| Compound | Symmetry | System | measured | Method | Remark | Result |
|---|---|---|---|---|---|---|
| LaAg3Ti4O12 | Im-3 | - | - | r²SCAN | - | silver 4d density of states at the Fermi energy per eV per silver atom 0.76; lanthanum 5d density of states at the Fermi energy per eV per lanthanum atom 0.017; lanthanum 4f density of states at the Fermi energy per eV per lanthanum atom 0.005; titanium 3d density of states at the Fermi energy per eV per titanium atom 0.19; oxygen 2p density of states at the Fermi energy per eV per oxygen atom 0.17 |
| Pnma Sb2Se3(100)/P63mc ZnS(10-10) [4H polytype] | - | - | - | r²SCAN+rVV10 with HSE06 band edges | - | valence band offset of Sb2Se3 with respect to ZnS 0.46 eV; conduction band offset of Sb2Se3 with respect to ZnS -1.64 eV |
| NiTe | R3m | S substituting for Te, 1 in 15 | - | DFT-LDA | - | near-Fermi-level density of states (DOS, window half-width ≈ 0.4 eV) 0.582 states/eV per atom |
| crystalline Hf3ZrN4 on amorphous ZrO2 with 2 O/nm² between them | - | - | - | r²SCAN | a learned potential made the glass | work function of the metal surface exposed by separating the interface 4.797 eV; unrelaxed interfacial separation energy per unit area 4.780 J/m2 |
| RbNaTa2O6 | Fm-3m, cubic | - | - | HSE | - | calculated E_g (direct) 3.61 eV |
| Ta2O5 (ditantalum pentoxide) | Fdd2, orthorhombic | in the unit cell of V2O5 | unstrained Ta2O5 (phase not stated): electronic permittivity = 4.84 (from refractive index squared), refractive index = 2.24 (single crystal, at 514.5 nm) | GGA-PBEsol | - | lowest Γ-point phonon frequency excluding acoustic modes (imaginary reported as negative) 56.19 cm-1; mean electronic dielectric constant ε_∞ 3.674; polarization-averaged long-wavelength refractive index 1.917 |
| C11H11NO4 | P21 | - | - | r²SCAN+rVV10 | - | ΔE_f -0.4 eV per atom |
| V5Te8 | C2/m | - | - | r²SCAN+rVV10 | - | density of states at the Fermi energy including spin-orbit interaction 0.42 per eV per atom |